Computed values

Crystal & Symmetry & Case & Method & Remark & Result & lab value \\
\hline
TaNpRb2S6 & R-3m & - & r²SCAN+rVV10 & - & energy above the convex hull 117 meV per atom; E_coh 4.72 eV per atom; density 4.90 g/cm^3; formation enthalpy with spin-orbit coupling -1.389 eV per atom & - \\
MgSiAsP & Cc & at 600 K & r²SCAN & - & phonon frequency below which 50% of the heat is carried for a grain size of 100 nm 74 cm-1; phonon frequency below which 90% of the heat is carried for a grain size of 100 nm 171 cm-1 & - \\
LaCO3F & P-62m & - & r²SCAN & signs depend on the cell's orientation & piezo constant e11 -0.80 C/m² & - \\
cubic InP(110)/cubic InAs(110) heterointerface & - & - & r²SCAN+rVV10 & this method missed its lab check & Ec(InP) - Ec(InAs) 0.65 eV & the interface of InP with InAs: conduction band offset = 0.5 eV (InP's edge is the higher) \\
YTeF & P4/nmm & at 300 K & r²SCAN+rVV10 & - & lattice thermal conductivity (κl) along [100] 2.5 W m-1 K-1; lattice thermal conductivity κl in the b direction 2.5 W m-1 K-1; LTC along the c-axis 0.98 W m-1 K-1 & - \\
La6S5 & C2/m & - & r²SCAN+rVV10 & - & reflectance at a wavelength of 450 nm 22 %; reflectance at a wavelength of 550 nm 41 %; reflectance at a wavelength of 633 nm 55 %; reflectance at a wavelength of 650 nm 57 % & - \\
NiTl2Cl2F2 & C2/m & - & r²SCAN+U+rVV10 & - & effective electron mass in the b direction 1.8 m₀; electron effective mass in a direction tilted 6 degrees from the perpendicular to the ab plane 13 m₀ & - \\
Be8Na5RbO11 & P-1 & - & r²SCAN & - & Be rms displacement from equilibrium along a, ⟨u_a²⟩^(1/2), at 298 K 0.078 Å; b-axis RMS displacement of Be at 298 K 0.079 Å; 298 K rms displacement ⟨u_c²⟩^(1/2) of beryllium atoms 0.099 Å; O rms displacement from equilibrium along a, ⟨u_a²⟩^(1/2), at 298 K 0.080 Å; b-axis RMS displacement of O at 298 K 0.082 Å; 298 K rms displacement ⟨u_c²⟩^(1/2) of oxygen atoms 0.115 Å & - \\
LaY2F3At6 & Cm & - & HSE06+D3(BJ) & - & ΔEf -2.59 eV per atom & - \\
UCrSe3 & Pnma & - & r²SCAN & - & elastic stiffness C44 24.2 GPa; elastic stiffness C55 40.0 GPa; elastic stiffness C66 46.0 GPa & - \\
CsSrBr3 & Pnma & - & r²SCAN & - & calculated bandgap 5.27 eV & - \\
glassy Si23.6La11.6O64.7 & - & - & r²SCAN+rVV10 & a learned potential made the glass & phonon heat capacity Cv(100 K) in the harmonic approximation 0.209 J/g·K; phonon heat capacity Cv(150 K) in the harmonic approximation 0.306 J/g·K; phonon heat capacity Cv(200 K) in the harmonic approximation 0.383 J/g·K; phonon heat capacity Cv(250 K) in the harmonic approximation 0.445 J/g·K; phonon heat capacity Cv(300 K) in the harmonic approximation 0.495 J/g·K; phonon heat capacity Cv(400 K) in the harmonic approximation 0.570 J/g·K & - \\